Computed values

Within r2SCAN meta-GGA, MgSc2S4 (Pbam) is found to have a magnetic moment of 0.00 μB/formula unit.
Au2AgGe2Si3P6 (I-42m, No. 121) was studied in r2SCAN meta-GGA, where its magnetic moment equals 0.00 μB/formula unit.
Within r²SCAN+U, CrRbF4 (P4/mbm, No. 127) is found to have a total spin moment per formula unit of 0.00 μB.
Within RPBE, BiPdGd (F-43m, No. 216) (remark: in its own antiferromagnetic order) is found to have a magnetic moment of 0.00 μB per formula unit.
Within r²SCAN+rVV10, ZnRaCl4 (I41/a, No. 88) is found to have a total magnetic moment of 0.00 μB per formula unit.
Within HSE06+D3, indium monosulfide (R3m, No. 160) is found to have a magnetic moment per formula unit of 0.00 μB.
Within r²SCAN+rVV10, Rb3KNp2Se6 (C2/m) is found to have a total spin moment of 0.00 μB/formula unit.
Within PBE+U, Sn2Sr3Eu2As6 (Pbam, No. 55) (remark: another spin order may be lower) is found to have a total magnetic moment per formula unit of 13.96 μB.
NiBiSe (P213, No. 198) was studied in r2SCAN meta-GGA (remark: the magnetic order is undecided), where its net magnetic moment equals 0.13 μB/formula unit.
Within r2SCAN meta-GGA, beryllium silicon nitride (R3m, No. 160) is found to have a total spin moment per formula unit of 0.00 μB.
Within MS-B86bl, Ni3Cu (Pmmn) is found to have a net moment of 1.77 μB/formula unit.
Within optB88-vdW, TiCrSi3C5 (P3m1, No. 156) (remark: another spin order may be lower) is found to have a net magnetic moment of 2.00 μB/formula unit.
Within r²SCAN+rVV10, La5InTe4 (I4/m) is found to have a total spin moment of 0.00 μB per formula unit.
Within r2SCAN meta-GGA, ZnSb2 (I41/amd, No. 141) is found to have a magnetic moment of 0.00 μB/formula unit.
ZnCd2Te2Se (Cm, No. 8) was studied in r2SCAN meta-GGA, where its total spin moment per formula unit equals 0.00 μB.
PbInCo2Ir2Hf2 (P-4m2, No. 115) was studied in OFR2 (remark: another spin order may be lower), where its magnetic moment equals 3.19 μB/formula unit.